crystal, symmetry, system, theory, result, expt.
B2SO6, "Ibam, #72", -, "PBEsol, harmonic", edge ratio ν_high/ν_low of the lowest-frequency vibrational band gap calculated with PBEsol (1 if no gap opens) 1.11; E_ZPE from PBEsol phonons 115.6 meV per atom; vibrational entropy at 298 K (PBEsol) 101.7 J/(mol K), -
PmErCl6, P-6, -, "PBEsol, quasi-harmonic to first order, at constant pressure", molar heat capacity Cp at 300 K using the PBEsol functional 192.8 J/(mol K), -
B2 AuZn, "Pm-3m, #221", -, "PBEsol, harmonic", "edge ratio ν_high/ν_low of the lowest-frequency vibrational band gap calculated with PBEsol (1 if no gap opens) 1.27; E_ZPE from PBEsol phonons 19.0 meV per atom; vibrational entropy at 298 K (PBEsol) 94.4 J/(mol K); constant-volume heat capacity at 298 K (PBEsol, harmonic approximation) 48.6 J/(mol K)", heat capacity 52.6 J/(mol K) (298 K)
YCuSe2 (yttrium copper selenide), "R3m, #160", element: Cu, "PBEsol, harmonic", "edge ratio ν_high/ν_low of the lowest-frequency vibrational band gap calculated with PBEsol (1 if no gap opens) 1.08; E_ZPE from PBEsol phonons 25.2 meV per atom; vibrational entropy at 298 K (PBEsol) 154.0 J/(mol K); constant-volume heat capacity at 298 K (PBEsol, harmonic approximation) 95.6 J/(mol K); normalized first moment of the Cu partial phonon DOS (PBEsol) 113 1/cm; DFT-PBEsol per-axis ⟨u²⟩^(1/2) of Cu at T = 298 K 0.133 Å", -